Computed values

Compound; Space group; Method; Result
Pd3PtSn4; Pm; HSE12s+SOC; conventional cell volume (Z = 1) 153.8 Å³
B33 HfNi; Cmcm; PET-MAD-S 1.6 (machine-learned potential); conventional cell volume (Z = 4) 127.7 Å³
Rh5Sn3; Cmmm; DFT-r2SCAN; "conventional cell volume (16 atoms) 255.5 Å³; volume per atom 15.97 Å³"
Co4Ni5Ru; P3m1; DFT-PBEsol; "conventional cell volume 107.9 Å³; number of atoms in the cell 10"
N2NbSc; P6_3/mmc; DFT-HSE06; "conventional cell volume 85.12 Å³; number of atoms in the cell 8; volume per atom 10.64 Å³"
gallium monotelluride; R-3m; r2SCAN+D3(BJ); "conventional cell volume (hexagonal axes) 365.3 Å³; number of atoms in the cell 12"
InPt2SbSe2; P2_1; DFT-r2SCAN; "conventional cell volume 253.1 Å³; number of formula units Z 2"
HfNbV4; R-3m; DFT-PBE; conventional cell volume (hexagonal axes, Z = 6) 566.6 Å³
sodium rhenate(VII); I4_1/a; r2SCAN+rVV10; "conventional cell volume 319.4 Å³; number of formula units Z 4"
ScV2N2Cl; P-6m2; optB88-vdW; "conventional cell volume 74.82 Å³; number of formula units Z 1"
YScAgCu; P4mm; DFT-r2SCAN; conventional cell volume (Z = 1) 80.98 Å³
CsO4Os; I4_1/a; DFT-r2SCAN; "conventional cell volume 518.6 Å³; number of formula units Z 4"
SiC5; P3m1; DFT-r2SCAN; "conventional cell volume 43.41 Å³; number of formula units Z 1"
Cd4S4SeZn; P1; PET-MAD-S 1.6 (machine-learned potential); conventional cell volume (10 atoms) 247.0 Å³
BaGa2Pd2Y; P-3m1; DFT-PBEsol; conventional cell volume (6 atoms) 135.8 Å³
RbV2Br7; I41/amd; r2SCAN+U+rVV10; "conventional cell volume 1129 Å³; number of atoms in the cell 40"